Computed values

FeWN2 (P63/mmc) by HSE06 → me* (lightest direction) 0.57 m_e, me* (heaviest direction) 0.65 m_e, hole effective mass along the lightest direction 0.34 m_e
monoclinic Bi3InSn2Se8 (#12) by HSE06 + spin-orbit coupling → me* (lightest direction) 0.085 m_e, me* (heaviest direction) 1.8 m_e, m*_DOS (electrons) 0.26 m_e, effective density of states for electrons at room temperature 3.3e+18 cm^-3, hole mass 0.58 m_e, hole effective mass along the lightest direction 0.45 m_e
stannite-type Cu2ZnGeTe4 by HSE06 + spin-orbit coupling → me* (lightest direction) 0.23 m_e, me* (heaviest direction) 0.25 m_e, m*_DOS (electrons) 0.34 m_e, effective density of states for electrons at room temperature 5.1e+18 cm^-3, hole mass 0.37 m_e, hole effective mass along the lightest direction 0.35 m_e
LaMn7O12 (C2/m) by HSE06 → me* (lightest direction) 0.51 m_e, me* (heaviest direction) 1.7 m_e, m*_DOS (electrons) 0.58 m_e, effective density of states for electrons at room temperature 1.1e+19 cm^-3, hole mass 1.2 m_e, hole effective mass along the lightest direction 0.76 m_e